Computed values

## La2O9Se3 (#62), O interstitial (O_i)
r2SCAN with HSE06 band edges results
remark: further charges may be stable
transition level above valence band (0/-2): 2.73 eV
transition level below conduction band (0/-2): 2.32 eV

## non-crystalline Te0.58Sb0.42
r2SCAN with HSE06's shift results
remark: a learned potential made the glass; this method failed a lab check: Tauc gap, between like materials
calculated Tauc gap: 0.691 eV

## Ag4YZr (#65)
optB88-vdW results
density of states within about 0.2 eV of the Fermi level: 0.553 states/eV per atom

## Ta16B15 (Imm2)
r2SCAN results
shear modulus: 206 GPa
Young's modulus: 499 GPa